{"formula": "Y11Cu4In9", "sg": "Cmmm", "xc": "r2SCAN", "formation energy [eV per atom]": -0.5}
{"formula": "CaAu2Al3", "sg": "C2/m", "xc": "r2SCAN", "density of states at the Fermi level [per eV per atom]": 0.35}